DFT results

crystal; space group; system; theory; result
tetragonal ordered Cd0.75Zn0.25Te; I-42m, No. 121; temperature: 300, bands: hse06, carriers: electrons, doping: 19; AMSET (r2SCAN's bands fitted to HSE06's, with spin-orbit coupling); AMSET-predicted Seebeck coefficient α at 300 K for 10¹⁹ cm⁻³ electron doping -79 μV K⁻¹
tetragonal ordered Hg0.25Zn0.75Te; I-42m, No. 121; temperature: 300, bands: hse06, carriers: electrons, doping: 19; AMSET (r2SCAN's bands fitted to HSE06's, with spin-orbit coupling); AMSET-predicted Seebeck coefficient α at 300 K for 10¹⁹ cm⁻³ electron doping -76 μV K⁻¹
olivine-type Ca2GeO4; -; -; AMSET (r2SCAN's bands fitted to HSE06's, with spin-orbit coupling); "AMSET-predicted Seebeck coefficient α at 300 K for 10¹⁹ cm⁻³ electron doping -171 μV K⁻¹; AMSET n-type conductivity at 300 K for n = 10¹⁹ cm⁻³ 90 S/cm; 1/τ_POP (electrons, pure crystal, 300 K) 58.6 per ps; Fröhlich scattering fraction for electrons in the impurity-free crystal at 300 K 100 %"
trigonal SrAlSiH; P3m1, No. 156; -; AMSET (r2SCAN's bands fitted to HSE06's, with spin-orbit coupling); "AMSET-predicted Seebeck coefficient α at 300 K for 10¹⁹ cm⁻³ electron doping -333 μV K⁻¹; AMSET n-type conductivity at 300 K for n = 10¹⁹ cm⁻³ 307 S/cm; electron mobility μe at 300 K along the second-highest-mobility axis (AMSET) 293 cm² V⁻¹ s⁻¹; 1/τ_POP (electrons, pure crystal, 300 K) 21.8 per ps; Fröhlich scattering fraction for electrons in the impurity-free crystal at 300 K 84 %"